Calculated properties

LDA run on CuPS in Pnma, (010) surface, 8.8 Å film (remark: doubtful: it includes the strain energy of another functional's geometry) finished: surface formation energy = 0.7 J/m^2
r²SCAN run on Cu13Ga2(010) in C2/m finished: surface formation energy = 1.6 J/m^2
r2SCAN+rVV10 run on AlGeTe in R-3m, (0001) surface finished: surface formation energy = 0.1 J/m^2
r2SCAN+rVV10 run on PaCl5(001) in C2/c finished: surface formation energy = 0.2 J/m^2
r²SCAN run on double perovskite LiLa2TaO6(100) finished: surface formation energy = 1.0 J/m^2
r²SCAN run on sulvanite-type Cu3TaSe4 in P-43m, (100) surface finished: surface formation energy = 0.5 J/m^2
GGA-PBEsol run on InGa2P3(100) in C2/m, film 11.9 angstroms in thickness finished: surface formation energy = 0.8 J/m^2
r²SCAN run on Sr3WO6(010) in P21/c, outermost layer O, subsurface O and SrO finished: surface formation energy = 1.0 J/m^2
r²SCAN run on Pt3AgSn4 in Cmce, (010) surface finished: surface formation energy = 0.9 J/m^2
r²SCAN run on B-Nb2O5(111) in C2/c finished: surface formation energy = 0.8 J/m^2
r²SCAN run on Ca6Ti5VN12(013) in Pmm2 finished: surface formation energy = 1.3 J/m^2
GGA-PBEsol run on Li12MgZn12In4Ge16(100) in I-43m finished: surface formation energy = 0.5 J/m^2
r²SCAN run on RaIrGa4(102) in Pmma (remark: perhaps lowered by a distortion) finished: surface formation energy = 0.8 J/m^2
r²SCAN run on ZrCuSiAs-type LaZnAsO(101) in P4/nmm, outermost layer As, subsurface ZnO finished: surface formation energy = 0.8 J/m^2
r2SCAN+D3(BJ)-ATM run on Y3ScAg2(101) in P4/mmm, film 13.6 angstroms in thickness finished: surface formation energy = 1.3 J/m^2
r²SCAN run on Hf3Os2Pd2(001) in I4/mmm finished: surface formation energy = 1.9 J/m^2
r²SCAN run on kappa-phase Hf9Mo4Co(0001), spin polarization neglected finished: surface formation energy = 2.4 J/m^2
r²SCAN run on WMo3(111) in Fm-3m finished: surface formation energy = 3.3 J/m^2
r²SCAN run on GdPdZn(20-21) in P-62m finished: surface formation energy = 1.2 J/m^2
PET-OMat-S (machine-learned potential) run on Fe5PtPd4(101) in P4/mmm, film 10.6 angstroms in thickness finished: surface formation energy = 1.9 J/m^2
r²SCAN run on Ba3Lu2O6(001) in I4/mmm finished: surface formation energy = 0.7 J/m^2
r2SCAN+U run on MgVF6(101) in P-1, outermost layer F, subsurface 2 F finished: surface formation energy = 0.3 J/m^2
r²SCAN run on La3Pd4Si4(010) in Immm, outermost layer La3Pd4Si4, subsurface La3Pd4Si4 finished: surface formation energy = 1.3 J/m^2
r²SCAN run on La5Ag3(110) in P4/mmm finished: surface formation energy = 0.8 J/m^2
GGA-PBEsol run on Ti3Ru(010) in Cmcm, film 13.3 angstroms in thickness finished: surface formation energy = 2.1 J/m^2
r2SCAN+rVV10 run on RhPt3Sb8 in P2/m, (110) surface finished: surface formation energy = 1.0 J/m^2
r²SCAN run on Ba2Co3O6(O2) in I-42m, (103) face finished: surface formation energy = 0.6 J/m^2
GGA-PBEsol run on MnP-type PtGe(001) finished: surface formation energy = 1.2 J/m^2
HSE run on Sc2PAs in R-3m, (11-20) surface, 7.5 Å film (remark: doubtful: it includes the strain energy of another functional's geometry) finished: surface formation energy = 1.5 J/m^2
r²SCAN run on LaAu3F12(10-11) in R-3c, outermost layer F, subsurface F and F finished: surface formation energy = 0.3 J/m^2
r2SCAN+D3(BJ)-ATM run on Y3Se2(10-11) in R-3c, film 11.3 angstroms in thickness finished: surface formation energy = 1.0 J/m^2
r²SCAN run on SrMgSn(112) in Pnma finished: surface formation energy = 0.7 J/m^2